Crystal; Space group; Method; Result; measured
VF5; Pnma; r2SCAN+rVV10; "convex hull distance ΔE_hull 10 meV/atom; cohesive energy (E_coh) 4.50 eV atom⁻¹; theoretical density 2.96 g/cm³"; -
Ca2AsAt; No. 166; r2SCAN+rVV10; "convex hull distance ΔE_hull 0.0 meV/atom; theoretical density 4.80 g/cm³; SOC-corrected formation energy -1.487 eV atom⁻¹"; -
Fe3TeO8; No. 3; r2SCAN+U; "convex hull distance ΔE_hull 71 meV/atom; theoretical density 5.62 g/cm³; SOC-corrected formation energy -1.407 eV atom⁻¹"; -
CaMnF5; No. 14; r2SCAN+U; "convex hull distance ΔE_hull 0.0 meV/atom; theoretical density 3.16 g/cm³"; -
TlBr3; No. 12; r2SCAN+rVV10; "convex hull distance ΔE_hull 0.0 meV/atom; cohesive energy (E_coh) 2.28 eV atom⁻¹; theoretical density 5.72 g/cm³; SOC-corrected formation energy -0.560 eV atom⁻¹"; TlBr3 (phase not stated): formation enthalpy -59 kcal/mol (298 K)
CdSb2F12; P-1; r2SCAN+rVV10; "convex hull distance ΔE_hull 0.0 meV/atom; cohesive energy (E_coh) 3.69 eV atom⁻¹; theoretical density 4.70 g/cm³; SOC-corrected formation energy -2.512 eV atom⁻¹"; -
C7H5NSSe; No. 14; r2SCAN+rVV10; "convex hull distance ΔE_hull 203 meV/atom; cohesive energy (E_coh) 5.04 eV atom⁻¹; theoretical density 1.99 g/cm³"; -
Rb3TlAs2; No. 72; r2SCAN+rVV10; "convex hull distance ΔE_hull 23 meV/atom; cohesive energy (E_coh) 2.28 eV atom⁻¹; theoretical density 4.59 g/cm³; SOC-corrected formation energy -0.451 eV atom⁻¹"; -
K2LiAgF6; No. 225; DFT (r2SCAN); "convex hull distance ΔE_hull 0.0 meV/atom; cohesive energy (E_coh) 3.53 eV atom⁻¹; theoretical density 3.75 g/cm³"; -
TaV5Sn2; No. 115; DFT (r2SCAN); "convex hull distance ΔE_hull 55 meV/atom; cohesive energy (E_coh) 4.83 eV atom⁻¹; theoretical density 8.66 g/cm³; SOC-corrected formation energy -0.103 eV atom⁻¹"; -
Bi3SbO7; No. 2; DFT (r2SCAN); "convex hull distance ΔE_hull 0.0 meV/atom; cohesive energy (E_coh) 4.09 eV atom⁻¹; theoretical density 8.65 g/cm³; SOC-corrected formation energy -1.291 eV atom⁻¹"; -
Ba5AlIr2O11; No. 62; DFT (r2SCAN); "convex hull distance ΔE_hull 0.0 meV/atom; cohesive energy (E_coh) 5.53 eV atom⁻¹; theoretical density 7.05 g/cm³; SOC-corrected formation energy -2.420 eV atom⁻¹"; -